Simulation summary

compound & space group & theory & remark & result \\
\hline
Ba7 Nb4 O21 Ru3 & R3 & r2SCAN & - & unit-cell volume (hexagonal axes) 1411 Å³; number of atoms in the cell 105 \\
Na2CoP2O7 (sodium cobalt pyrophosphate) & P42/mnm & r2SCAN & - & unit cell volume (48 atoms) 613.0 Å³ \\
Hf2 Mo1 N6 Nb3 & Amm2 & r2SCAN & - & cell volume V (24 atoms) 260.4 Å³ \\
CsRbV2N4 & F-43m & PBEsol & - & unit cell volume (32 atoms) 561.8 Å³ \\
Al2 Cu2 Hf1 Pd2 Ti1 & P-4m2 & PET-MAD-S 1.6 (machine-learned potential) & - & volume of the unit cell 118.9 Å³; number of formula units Z 1; volume per atom 14.86 Å³ \\
Se1 Si1 Th1 & I4/mmm & PET-MAD-S 1.6 (machine-learned potential) & - & volume of the conventional unit cell 286.2 Å³; number of formula units Z 4 \\
S2 Se2 V1 W1 & P-6m2 & HSE06+D3(BJ) & - & unit-cell volume (6 atoms) 105.8 Å³ \\
Ba1 N2 Zr1 & R-3m & HSE06 & - & volume of the unit cell (hexagonal axes) 188.6 Å³; number of atoms in the cell 12; volume per atom 15.71 Å³ \\
Co2 Ni3 Pt1 Sc6 & I4mm & r2SCAN & doubtful & unit cell volume 384.1 Å³; number of atoms in the cell 24; volume per atom 16.00 Å³ \\
Al5 In1 Sb6 & Cm & SevenNet-0 (machine-learned potential) & - & cell volume V (Z = 2) 749.6 Å³; volume per atom 31.23 Å³ \\
Co1 Ta1 & Pm-3m & PBEsol & not the ground state & volume of the unit cell 28.02 Å³; number of atoms in the cell 2; volume per atom 14.01 Å³ \\
C1 Ga2 Sc6 & Fm-3m & r2SCAN & - & volume of the conventional unit cell 700.2 Å³; number of formula units Z 4 \\